We ran r2SCAN on Ag1 Cu1 Ir1 Ti1 (space group F-43m) and found that its density of states within about 0.2 eV of the Fermi level is 0.619 states/eV per atom and its mean Fermi velocity is 4.222 10⁵ m/s. We ran r2SCAN on As2 Co2 Cs1 (space group I4/mmm) and found that its quadrupole coupling size (Co) is 16.5 MHz, its highest NQR line (Co) is 3.53 MHz, its field gradient Vzz (As) is -3.90 ×10²¹ V/m², its field gradient's asymmetry (As) is 0.00, its quadrupole coupling size (As) is 29.3 MHz and its highest NQR line (As) is 14.7 MHz. When Ag1 B1 Se2 (space group Cc) is calculated with r2SCAN, the electron mass (at 6° from the normal to the ab plane) is 0.38 m_e, the electron mass (along b) is 1.2 m_e and the electron mass (at 6° from a) is 1.8 m_e. When diamond cubic Si (space group Fd-3m) (at 300 K) is calculated with r2SCAN, the median free path (heat carriers) is 440 nm, the median speed (heat carriers) is 4.8 km/s and the median lifetime (heat carriers) is 83 ps. When the (10-1) surface plane of Ge3 Pt1 Sc3 (space group C2/m) is calculated with r2SCAN, the surface energy is 1.36 J/m2. When Mg3 Rh2 Y3 Zn1 (space group P-62m) is calculated with WC, the computed band gap is 0.00 eV. We ran HSEsol on Bi1 Cl6 V1 (space group R-3) and found that its net moment is 0.25 μB/atom. When Al5 Ga2 Ir1 O12 (space group R3) is calculated with HSE06, the computed band gap is 4.43 eV.